First-principles data

Q: What does PBE+U give for Ni3B2O6 kotoite?
A: The spin magnetic moment μS on the nickel atom is 1.73 Bohr magnetons.

Task: estimate the DFT (LDA) result for orthorhombic V2TiC (Cmcm).
Answer: average DOS within approximately ±0.2 eV of the Fermi level 0.760 states/eV per atom

Task: estimate the r²SCAN+rVV10 result for a rhombohedral TbTlS2(0001) slab (R-3m) (terminated by a half-occupied layer of Tl, with S beneath, from the bulk band edges) (remark: 4f levels left out).
Answer: surface electron affinity (EA) 2.27 eV

Q: What does PBEsol+DMFT give for a copper dopant on a manganese site in orthorhombic MnRb2Se2 (Ibam) (1 in 6) (remark: not the ground state)?
A: The max. long-lived d moment (PM state) is 4.779 Bohr magnetons and the maximum short-time (τ = 0) d-shell moment is 4.802 Bohr magnetons.

Task: estimate the DFT (r2SCAN) result for SrAlRuO6 (P312).
Answer: electron eff. mass (ab plane) 2.7 m_e and conduction-band effective mass along c 16 m_e

Task: estimate the r²SCAN+rVV10 result for orthorhombic SnO (Pmn21).
Answer: elastic constant C44 17.9 GPa, elastic constant C55 28.9 GPa and elastic constant C66 7.0 GPa

Q: What does hybrid DFT (HSE06) give for AcPdTeO6 (P-31c)?
A: The calculated minimum direct band gap is 2.12 eV.

Q: What does DFT-PBEsol give for monoclinic ZnNiY2 (P21/m)?
A: The formation energy is -0.37 eV per atom.